According to HSE06 hybrid DFT, In<sub>2</sub>Po<sub>3</sub> (space group Imm2) has a theoretical band gap with spin-orbit coupling of 0.09 eV.
According to r2SCAN+rVV10, La<sub>3</sub>TeS<sub>2</sub> (space group P-3m1) has a theoretical band gap with spin-orbit coupling of 0.00 eV.
At the r2SCAN meta-GGA level, Ti<sub>3</sub>WAl<sub>2</sub> (space group P4/mmm) shows a theoretical band gap with spin-orbit coupling of 0.00 eV.
According to r2SCAN meta-GGA, HfNiP (space group P-6m2) has a theoretical band gap with spin-orbit coupling of 0.00 eV.
According to HSE06 hybrid DFT, a random alloy of Hf0.625Sn0.375O2 (space group Pbcn) has a theoretical band gap with spin-orbit coupling of 5.04 eV.
At the r2SCAN's bands with HSE06's correction to the gap (with spin-orbit coupling) level, CuAlSeS (space group Cc) (temperature: 600, carriers: holes, doping: 19) shows a theoretical band gap with spin-orbit coupling of 2.70 eV.
According to HSE06 hybrid DFT, LaBiSe (space group P4/nmm) has a theoretical band gap with spin-orbit coupling of 0.00 eV.
At the r2SCAN meta-GGA level, PuRuAsH<sub>2</sub> (space group Cmcm) shows a theoretical band gap with spin-orbit coupling of 0.00 eV.
At the r2SCAN meta-GGA level, Mg<sub>2</sub>HfRh<sub>3</sub> (space group P4/mmm) shows a theoretical band gap with spin-orbit coupling of 0.00 eV.
According to r2SCAN meta-GGA, CmZnSbO (space group P4/nmm) has a theoretical band gap with spin-orbit coupling of 0.25 eV.
According to r2SCAN meta-GGA, Ti2WSn (space group P4/mmm) has a theoretical band gap with spin-orbit coupling of 0.00 eV.
In experiments on Ag3Sb (phase not stated), the band gap is 0 eV (metallic, no gap). According to HSE06 hybrid DFT, dyscrasite (Ag<sub>3</sub>Sb) (space group Pmm2) has a theoretical band gap with spin-orbit coupling of 0.00 eV.
According to HSE06 hybrid DFT, a substitutionally disordered alloy of GaTe<sub>1−x</sub>Se<sub>x</sub> (x = 0.114) (space group P6<sub>3</sub>/mmc) has a theoretical band gap with spin-orbit coupling of 0.92 eV, a theoretical least direct gap of 1.46 eV and a theoretical gap bowing of 0.02 eV.
At the r2SCAN meta-GGA level, ScIr<sub>2</sub>Ga<sub>4</sub> (space group R-3m) shows a theoretical band gap with spin-orbit coupling of 0.00 eV.
At the HSE06 hybrid DFT level, LiMg<sub>6</sub>Ga<sub>2</sub>AlTe<sub>9</sub> (space group C222) shows a theoretical band gap with spin-orbit coupling of 1.03 eV.
According to HSE06 hybrid DFT, CaInP (space group P4/nmm) has a theoretical band gap with spin-orbit coupling of 0.00 eV.
At the HSE06 hybrid DFT level, Li<sub>3</sub>Cu<sub>3</sub>Zn<sub>2</sub>Al<sub>6</sub>SeS<sub>13</sub> (space group P1) shows a theoretical band gap with spin-orbit coupling of 3.02 eV and an energy above competing phases of 42 meV/atom.
According to r2SCANh, Ca7PbNb16O32 (space group Cm) has a theoretical band gap with spin-orbit coupling of 1.59 eV, a density of 5.84 g/cm³ and an energy above competing phases of 27 meV/atom.
According to r2SCAN meta-GGA, SrIr2Zn2 (space group I4/mmm) has a theoretical band gap with spin-orbit coupling of 0.00 eV.
At the r2SCANh level, CuMg23Cd7InO32 (space group Cm) shows a theoretical band gap with spin-orbit coupling of 1.02 eV, a density of 4.17 g/cm³ and an energy above competing phases of 128 meV/atom.
According to HSE06 hybrid DFT, CuHf<sub>4</sub>N<sub>3</sub> (space group R-3m) has a theoretical band gap with spin-orbit coupling of 0.00 eV.
According to HSE06 hybrid DFT, a random alloy of Ca4Bi1.467Sb0.533O (space group I4/mmm) has a theoretical band gap with spin-orbit coupling of 1.00 eV, a theoretical least direct gap of 1.76 eV, a theoretical gap bowing of 0.00 eV and a bowing with spin-orbit coupling of 0.11 eV.
At the r2SCAN meta-GGA level, Ac<sub>2</sub>Zn<sub>6</sub>Si<sub>3</sub> (space group P-62m) shows a theoretical band gap with spin-orbit coupling of 0.00 eV.
According to r2SCAN meta-GGA, Sr3Mn2WO9 (space group P-3m1) has a theoretical band gap with spin-orbit coupling of 0.00 eV.